Calculated properties

We ran r²SCAN on Mg3ZnCl8 [P1] and found that its volume of the conventional unit cell (12 atoms) is 329.2 Å³ and its volume per atom is 27.44 Å³.